Simulation summary

r2SCAN+rVV10 gives the 99Ru Mössbauer parameters of RbLiRuCl6 (P312, trigonal) an isomeric shift of ruthenium referred to Ru metal of -0.39 mm/s, an electric quadrupole interaction parameter eQV_zz for ruthenium of -1.66 mm/s, a principal EFG component Vzz at the Ru site of -21.4 ×10²¹ V/m² and a ruthenium electric field gradient (EFG) asymmetry parameter of 0.00. r2SCAN+rVV10 predicts that the 99Ru Mössbauer spectrum of RuSn6Bi2 (P-62m) has an isomeric shift of ruthenium referred to Ru metal of -0.59 mm/s, an electric quadrupole interaction parameter eQV_zz for ruthenium of -0.05 mm/s, a principal EFG component Vzz at the Ru site of -0.59 ×10²¹ V/m² and a ruthenium electric field gradient (EFG) asymmetry parameter of 0.00. r2SCAN predicts that the 99Ru Mössbauer parameters of CoRu2Ga3 (P4/mmm, tetragonal) has an isomeric shift of ruthenium referred to Ru metal of -0.57 mm/s and an electric quadrupole interaction parameter eQV_zz for ruthenium of -0.06 mm/s. r2SCAN gives the 99Ru Mössbauer parameters of ZnRuTaO6 (P42nm, tetragonal) an isomeric shift of ruthenium referred to Ru metal of 0.04 mm/s, an electric quadrupole interaction parameter eQV_zz for ruthenium of 0.09 mm/s, a principal EFG component Vzz at the Ru site of 1.20 ×10²¹ V/m² and a ruthenium electric field gradient (EFG) asymmetry parameter of 0.73. r2SCAN predicts that the 99Ru Mössbauer parameters of LaRuIn5 (P4/mmm, tetragonal) has an isomeric shift of ruthenium referred to Ru metal of -0.59 mm/s and an electric quadrupole interaction parameter eQV_zz for ruthenium of -0.01 mm/s. r2SCAN predicts that the 99Ru Mössbauer parameters of ZrRuRhPt (Pmmm, orthorhombic) has an isomeric shift of ruthenium referred to Ru metal of -0.20 mm/s, an electric quadrupole interaction parameter eQV_zz for ruthenium of -0.20 mm/s, a principal EFG component Vzz at the Ru site of -2.53 ×10²¹ V/m² and a ruthenium electric field gradient (EFG) asymmetry parameter of 0.78. r2SCAN gives the 99Ru Mössbauer parameters of ScRuRhAl (Pmmm, orthorhombic) an isomeric shift of ruthenium referred to Ru metal of -0.36 mm/s, an electric quadrupole interaction parameter eQV_zz for ruthenium of 0.47 mm/s, a principal EFG component Vzz at the Ru site of 6.02 ×10²¹ V/m² and a ruthenium electric field gradient (EFG) asymmetry parameter of 0.06. r2SCAN predicts that the 99Ru Mössbauer spectrum of RuSbAs (P21/c) has an isomeric shift of ruthenium referred to Ru metal of -0.50 mm/s, an electric quadrupole interaction parameter eQV_zz for ruthenium of 1.10 mm/s, a principal EFG component Vzz at the Ru site of 14.2 ×10²¹ V/m² and a ruthenium electric field gradient (EFG) asymmetry parameter of 0.82. r2SCAN predicts that the 99Ru Mössbauer parameters of MgRu2Ga2 (P4/mbm, tetragonal) has an isomeric shift of ruthenium referred to Ru metal of -0.62 mm/s, an electric quadrupole interaction parameter eQV_zz for ruthenium of 0.16 mm/s, a principal EFG component Vzz at the Ru site of 2.02 ×10²¹ V/m² and a ruthenium electric field gradient (EFG) asymmetry parameter of 0.77. r2SCAN gives the 99Ru Mössbauer spectrum of NbV2Ru (Fm-3m) an isomeric shift of ruthenium referred to Ru metal of 0.19 mm/s and an electric quadrupole interaction parameter eQV_zz for ruthenium of 0.00 mm/s. r2SCAN gives the 99Ru Mössbauer parameters of Y4Ru2Rh (R-3m, rhombohedral) an isomeric shift of ruthenium referred to Ru metal of 0.13 mm/s, an electric quadrupole interaction parameter eQV_zz for ruthenium of -0.08 mm/s, a principal EFG component Vzz at the Ru site of -0.97 ×10²¹ V/m² and a ruthenium electric field gradient (EFG) asymmetry parameter of 0.00. r2SCAN predicts that the 99Ru Mössbauer parameters of La4Mn3RuSi4 (P-4m2, tetragonal) has an isomeric shift of ruthenium referred to Ru metal of -0.25 mm/s, an electric quadrupole interaction parameter eQV_zz for ruthenium of -0.03 mm/s, a principal EFG component Vzz at the Ru site of -0.43 ×10²¹ V/m² and a ruthenium electric field gradient (EFG) asymmetry parameter of 0.00. r2SCAN gives the 99Ru Mössbauer spectrum of VMoRuPt (Pmmm) an isomeric shift of ruthenium referred to Ru metal of -0.02 mm/s, an electric quadrupole interaction parameter eQV_zz for ruthenium of 0.18 mm/s, a principal EFG component Vzz at the Ru site of 2.30 ×10²¹ V/m² and a ruthenium electric field gradient (EFG) asymmetry parameter of 0.82. r2SCAN gives the 99Ru Mössbauer parameters of WFeRuZn (F-43m, cubic) an isomeric shift of ruthenium referred to Ru metal of -0.08 mm/s, an electric quadrupole interaction parameter eQV_zz for ruthenium of 0.05 mm/s, a principal EFG component Vzz at the Ru site of 0.64 ×10²¹ V/m² and a ruthenium electric field gradient (EFG) asymmetry parameter of 0.00. r2SCAN predicts that the 99Ru Mössbauer parameters of TiNbRu2 (P4/mmm, tetragonal) has an isomeric shift of ruthenium referred to Ru metal of 0.03 mm/s, an electric quadrupole interaction parameter eQV_zz for ruthenium of 0.19 mm/s, a principal EFG component Vzz at the Ru site of 2.50 ×10²¹ V/m² and a ruthenium electric field gradient (EFG) asymmetry parameter of 0.00. r2SCAN predicts that the 99Ru Mössbauer parameters of Y5Mg4Ru4 (I4/m, tetragonal) has an isomeric shift of ruthenium referred to Ru metal of -0.03 mm/s, an electric quadrupole interaction parameter eQV_zz for ruthenium of -0.08 mm/s, a principal EFG component Vzz at the Ru site of -1.03 ×10²¹ V/m² and a ruthenium electric field gradient (EFG) asymmetry parameter of 0.87. r2SCAN gives the 99Ru Mössbauer parameters of ScCoRu2C (P4/mmm, tetragonal) an isomeric shift of ruthenium referred to Ru metal of -0.28 mm/s, an electric quadrupole interaction parameter eQV_zz for ruthenium of 0.54 mm/s, a principal EFG component Vzz at the Ru site of 6.98 ×10²¹ V/m² and a ruthenium electric field gradient (EFG) asymmetry parameter of 0.90. r2SCAN predicts that the 99Ru Mössbauer parameters of KRuRhAs2 (I-4m2, tetragonal) has an isomeric shift of ruthenium referred to Ru metal of -0.47 mm/s, an electric quadrupole interaction parameter eQV_zz for ruthenium of 0.17 mm/s, a principal EFG component Vzz at the Ru site of 2.20 ×10²¹ V/m² and a ruthenium electric field gradient (EFG) asymmetry parameter of 0.00. r2SCAN predicts that the 99Ru Mössbauer parameters of Na4RuH6 (R-3c, rhombohedral) has an isomeric shift of ruthenium referred to Ru metal of -0.36 mm/s, an electric quadrupole interaction parameter eQV_zz for ruthenium of 0.08 mm/s, a principal EFG component Vzz at the Ru site of 1.04 ×10²¹ V/m² and a ruthenium electric field gradient (EFG) asymmetry parameter of 0.00. r2SCAN predicts that the 99Ru Mössbauer spectrum of GdURu2 (P4/mmm) has an isomeric shift of ruthenium referred to Ru metal of -0.03 mm/s, an electric quadrupole interaction parameter eQV_zz for ruthenium of 0.07 mm/s, a principal EFG component Vzz at the Ru site of 0.90 ×10²¹ V/m² and a ruthenium electric field gradient (EFG) asymmetry parameter of 0.00. r2SCAN gives the 99Ru Mössbauer parameters of VRuIrZn (F-43m, cubic) an isomeric shift of ruthenium referred to Ru metal of -0.32 mm/s and an electric quadrupole interaction parameter eQV_zz for ruthenium of 0.00 mm/s. r2SCAN predicts that the 99Ru Mössbauer parameters of Sc2MgRu (P4/mmm, tetragonal) has an isomeric shift of ruthenium referred to Ru metal of -0.01 mm/s, an electric quadrupole interaction parameter eQV_zz for ruthenium of 0.43 mm/s, a principal EFG component Vzz at the Ru site of 5.59 ×10²¹ V/m² and a ruthenium electric field gradient (EFG) asymmetry parameter of 0.00.